First-principles data

Within hybrid DFT (HSE06), Zr5Al intermetallic (Cmmm) (in the unit cell of Zr5In) is found to have a lowest optical phonon at the zone centre (negative if imaginary) of 103.6 cm⁻¹.
Within hybrid DFT (HSE06), actinium rhodium hydride (AcRhH6) (R-3m) (ε_biax = -3% in the (0001) plane) is found to have a lowest optical phonon at the zone centre (negative if imaginary) of 94.42 cm⁻¹.
Within MACE-MPA-0 (machine-learned potential), Pd5AuIn4 intermetallic (Immm) is found to have a lowest optical phonon at the zone centre (negative if imaginary) of 24.31 cm⁻¹.
Mg2PtCu intermetallic (P4/mmm) was studied in hybrid DFT (HSE06), where its lowest optical phonon at the zone centre (negative if imaginary) equals -41.36 cm⁻¹.
Within PET-MAD-S 1.6 (machine-learned potential), potassium sodium lanthanum iodide (KNa2LaI6) (R3) is found to have a lowest optical phonon at the zone centre (negative if imaginary) of 32.31 cm⁻¹.
Within hybrid DFT (HSE06), Zr5Ru intermetallic (Cmmm) (in the unit cell of Nb5Ru) is found to have a lowest optical phonon at the zone centre (negative if imaginary) of 35.52 cm⁻¹.
ScRuNiAl intermetallic (F-43m) was studied in GAM, where its lowest optical phonon at the zone centre (negative if imaginary) equals 200.4 cm⁻¹.
Rh3PdGa2 (P-3m1) was studied in DFT (PBEsol), where its lowest optical phonon at the zone centre (negative if imaginary) equals 107.9 cm⁻¹.
Within r²SCAN+D3(BJ), C5H8N4O4 (Cc) (at 4 GPa) is found to have a lowest optical phonon at the zone centre (negative if imaginary) of 75.54 cm⁻¹.
YPdAl5 intermetallic (P4/mmm) was studied in DFT (PBEsol), where its lowest optical phonon at the zone centre (negative if imaginary) equals 135.7 cm⁻¹.
Within PET-OMat-S (machine-learned potential), barium vanadium phosphide (BaVP2) (P4/nmm) is found to have a lowest optical phonon at the zone centre (negative if imaginary) of -184.7 cm⁻¹.
BaPdGa (P-6m2) was studied in DFT (r2SCAN), where its lowest optical phonon at the zone centre (negative if imaginary) equals 71.25 cm⁻¹, its resistivity from phonons at 300 K (in the basal plane) equals 38.41 μΩ cm, its resistivity from phonons at 300 K (along c) equals 70.08 μΩ cm, its electron-phonon coupling constant λ equals 0.719 and its electrons' mean free path at 300 K equals 3.886 nm.
Within MACE-MPA-0 (machine-learned potential), silver arsenide (Ag3As11) (Cm) (ε_biax = -1% in the (001) plane) is found to have a lowest optical phonon at the zone centre (negative if imaginary) of 38.54 cm⁻¹.
Within DFT (r2SCAN), V2NbNi intermetallic (P4/mmm) is found to have a lowest optical phonon at the zone centre (negative if imaginary) of 124.8 cm⁻¹.
Within DFT (r2SCAN), BaAu2Ga2 intermetallic (I4/mmm) (uniaxially strained by +0.75% along [001]) is found to have a lowest optical phonon at the zone centre (negative if imaginary) of 56.69 cm⁻¹.
Within hybrid DFT (HSE06), MoAl5 (Amm2) is found to have a lowest optical phonon at the zone centre (negative if imaginary) of 134.8 cm⁻¹.
Within MACE-MPA-0 (machine-learned potential), In2Ga2S5Se (C2) (uniaxially strained by -4.5% along [100]) is found to have a lowest optical phonon at the zone centre (negative if imaginary) of 38.89 cm⁻¹.
tantalum silicide (TaSi2) (Fddd) was studied in DFT (PBEsol), where its lowest optical phonon at the zone centre (negative if imaginary) equals 144.8 cm⁻¹.
Within DFT (PBEsol), magnesium cadmium lead phosphide (MgCdPb2P4) (I-4) is found to have a lowest optical phonon at the zone centre (negative if imaginary) of 51.57 cm⁻¹, a mean lattice thermal conductivity at 300 K of 9.842 W/(m K), a lattice thermal conductivity across the c axis at 300 K of 9.869 W/(m K), a lattice thermal conductivity along the c axis at 300 K of 9.787 W/(m K) and a mean lattice thermal conductivity at 300 K with a single isotope of each element of 9.975 W/(m K).
Within DFT (r2SCAN), zinc telluride (ZnTe) (P6_422) (uniaxially strained by +0.75% along [0001]) is found to have a lowest optical phonon at the zone centre (negative if imaginary) of 51.94 cm⁻¹.
Ag2CO3 (P21/m) (+2.25% shear strain between [001] and [010]) was studied in DFT (PBEsol), where its lowest optical phonon at the zone centre (negative if imaginary) equals 16.97 cm⁻¹.
Within DFT (PBEsol), GeTe2 (Pbcn) (+4.5% shear strain between [100] and [001]) is found to have a lowest optical phonon at the zone centre (negative if imaginary) of 16.26 cm⁻¹.
Within DFT (PBEsol), NaSbSe2 (R-3m) is found to have a lowest optical phonon at the zone centre (negative if imaginary) of 76.19 cm⁻¹.
InAu2Sb (R-3m) (+0.8% uniaxial strain along [1-100]) was studied in DFT (PBEsol), where its lowest optical phonon at the zone centre (negative if imaginary) equals 78.32 cm⁻¹.